Calculated properties

[SevenNet-0 (machine-learned potential)] Ta2Ag3Pd (Pm): shear modulus (Hill average) = 36.61 GPa, Young's modulus (Hill average) = 101.3 GPa, highest zone-centre vibration of the computed cell = 178.2 cm⁻¹, energy of mixing from TaPd2 and TaAg2 in the Cmcm structure = 12.58 meV/atom, Poisson's ratio (Hill average) = 0.384, longitudinal speed of sound in a polycrystal = 3.913 km/s
[r2SCAN] KNaCuSi4O10 (P-1): electron effective mass = 14.00 electron masses
[r2SCAN] ordered Zr0.5Ti0.5Si (P2_1/m): density of states within about 0.2 eV of the Fermi level = 0.271 states/eV per atom
[r2SCAN] alpha-HC(NH2)2SnI3 (Amm2): energy above hull = 58 meV/atom, cohesive energy = 3.35 eV/atom, density = 3.51 g/cm³, formation energy with spin-orbit coupling = -0.353 eV/atom
[LDA] Pt2Rh3Au4 (Fmm2): spin polarisation near the Fermi level = -7.78 %, largest spin moment on one atom = 0.427 μB
[r2SCAN] SrLa7Ni4Se8S8 (Cm): volume = 22.8 Å³ per atom
[r2SCAN] Pd5Cu7 (C2/m): unscreened plasma energy of free electrons = 5.73 eV, least unscreened plasma energy over polarisations = 5.40 eV, plasmonic quality −ε1/ε2 at 633 nm = 0.55, sunlight absorbed by an opaque piece = 33 %, daylight through a 10 nm film = 28 %, width of hyperbolic range = 0.00 eV
[r²SCAN+rVV10] Hg2Mo3Br8 (P-1): magnetic moment = 0.00 μB per atom